Computed values

formula, space group, case, method, remark, result
ZrRhP, #62, -, r2SCAN + spin-orbit coupling, "The undoped crystal's own electrons and holes change the coefficient by 10 μV/K or more up to 10²¹ per cm³ at 300 K, up to 10²¹ at 600 K and up to 10²¹ at 900 K, and the second set's often at heavier doping and lower temperature too. Those values, of which some even have their sign reversed, hang on the overlap, and on giving electrons and holes the same relaxation time. r2SCAN can close a real gap. HSE06 gives these bands no gap", 300 K thermoelectric power (TEP) without doping 23 uV/K; 600 K thermoelectric power (TEP) without doping 0 uV/K; 900 K thermoelectric power (TEP) without doping -11 uV/K
ordered Ta0.5Nb0.5Bi, #25, "under biaxial strain of +2% in the (010) plane, other dimensions fixed", PET-MAD-S 1.6 (machine-learned potential), -, lowest optical-branch frequency at the BZ center (negative for an imaginary mode) 40.06 cm⁻¹
"Zn–Si–O glass (30.4 at.% Zn, 13 at.% Si and 56.5 at.% O)", -, -, r2SCAN+rVV10, a learned potential made the glass, specific heat capacity in the harmonic approximation at 100 K 0.250 kJ/(kg K); specific heat capacity in the harmonic approximation at 150 K 0.356 kJ/(kg K); specific heat capacity in the harmonic approximation at 200 K 0.438 kJ/(kg K); specific heat capacity in the harmonic approximation at 250 K 0.502 kJ/(kg K); specific heat capacity in the harmonic approximation at 300 K 0.551 kJ/(kg K); specific heat capacity in the harmonic approximation at 400 K 0.619 kJ/(kg K)
Ba3AsN, #12, -, r2SCAN+rVV10 and r2SCAN, -, strongest IR peak position 222 cm⁻¹; highest infrared intensity among the vibrational modes 1627 km/mol; summed IR intensity ΣI_IR 5072 km/mol; highest LO frequency of the IR-active modes 466 cm⁻¹
P21/c LaTaO4(100) on Pnma SrHfO3(001), -, -, r2SCAN+rVV10, -, work per unit area to separate the interface into two free surfaces 1.75 J m⁻²; shortest distance across the interface 2.23 Å; interface dipole barrier -1.18 eV
anti-K2NiF4-type Sr4P2O, -, -, r2SCAN+rVV10, -, E_f -1.81 eV atom⁻¹
SrYAgTe2Se, #63, -, r2SCAN+rVV10, -, electron effective mass m_n* (density of states) 0.62 m₀; effective density of states in the conduction band at 300 K 1.2e+19 per cm³; energy of the next conduction band above the lowest one 0.27 eV; effective hole mass 0.57 m₀; hole DOS effective mass 0.72 m₀; 300 K effective density of valence-band states N_V 1.5e+19 per cm³
AgCuVO4, #62, -, r2SCAN+U, -, calculated E_g 1.36 eV
ordered Ge0.3125Si0.6875, #1, "boron incorporated on the germanium sublattice, lattice site 1a (0 0 0), growth environment most favourable for its incorporation", r2SCAN with HSE06 band edges, -, formation energy in the 0 charge state with the Fermi level at the valence band maximum 1.19 eV; formation energy in the -1 charge state with the Fermi level at the valence band maximum 1.22 eV
Ti6BeSb2, #189, -, DFT (r2SCAN), -, ρλ figure of merit along the worst transport axis 66.4 ×10⁻¹⁶ Ω m²
RhSbTe, #29, -, DFT (r2SCAN), -, E_f -0.56 eV atom⁻¹
NbOF3, #63, -, r2SCAN+rVV10 shifted to the HSE06 gap, -, lowest photon energy with direct absorption coefficient α_dir ≥ 1 μm⁻¹ 4.04 eV; calculated optical absorption onset relative to E_g 0.00 eV; α_direct at λ = 589 nm 0.00 per μm; maximum theoretical PV efficiency for a 0.5-micrometer-thick absorber (direct absorption only) 0.0 %